Within r2SCAN+rVV10 with HSE06 band edges, P4/nmm CaHCl(001) on I4/mmm Ba2SnO4(001) is found to have a valence band offset of the film with respect to the substrate of -2.35 eV and a conduction band offset of the film with respect to the substrate of -1.84 eV.

Within r2SCAN+rVV10, MnSeS in C2/m, No. 12 is found to have a number of 3d electrons per manganese atom in filled states of 5.3, an E$_{F}$-referenced center of mass of the occupied Mn 3d partial DOS of -3.78 eV, a number of 4p electrons per selenium atom in filled states of 4.5, an E$_{F}$-referenced center of mass of the occupied Se 4p partial DOS of -3.18 eV, a number of 3p electrons per sulfur atom in filled states of 4.6 and an E$_{F}$-referenced center of mass of the occupied S 3p partial DOS of -3.51 eV.

Within r2SCAN+U, CrNpF$_{6}$ in R$\bar{3}$, No. 148 is found to have a magnitude of the Cr spin magnetic moment with spin-orbit coupling of 2.48 Bohr magnetons, a magnitude of the Np spin magnetic moment with spin-orbit coupling of 3.28 Bohr magnetons and a net spin magnetisation including spin-orbit coupling of 6.88 μB per formula unit.

Within r2SCAN, Co$_{5}$Al$_{2}$SiB$_{2}$ in P4/mbm, No. 127 is found to have an avg. Bader charge (Co) of -0.69 e, an avg. Bader charge (Al) of 2.15 e, an avg. Bader charge (Si) of 0.37 e and an avg. Bader charge (B) of -0.61 e.

Within r2SCAN, Sr4CdZn in P4/mmm is found to have an interband contribution to ε$_{2}$ at 0.5 eV of 48, an interband contribution to ε$_{2}$ at 0.75 eV of 31, an interband contribution to ε$_{2}$ at 1 eV of 17, an interband contribution to ε$_{2}$ at 1.25 eV of 15, an interband contribution to ε$_{2}$ at 1.5 eV of 15 and an interband contribution to ε$_{2}$ at 2 eV of 6.0.

RbCO2N5 in Cc was studied in r2SCAN, where its single-crystal elastic constant C44 equals 13.6 GPa, its single-crystal elastic constant C55 equals 9.7 GPa, its single-crystal elastic constant C66 equals 6.9 GPa, its single-crystal elastic constant C15 equals 1.3 GPa, its single-crystal elastic constant C25 equals 4.2 GPa and its single-crystal elastic constant C35 equals 0.1 GPa.

Within r2SCAN+rVV10, indium arsenide (110) on barium fluoride (110), coincidence cell 3 is found to have an interface separation energy of 0.329 J m-2, a shortest interfacial contact distance of 2.15 Å and an interface dipole barrier of 2.12 eV.

Within strained cells' stresses (r2SCAN+U+rVV10), Cd$_{2}$Ni$_{3}$O$_{8}$ in C2/m, No. 12 (temperature: 600, bands: hse06, carriers: holes, doping: 19) is found to have an AMSET input longitudinal modulus of 249 GPa.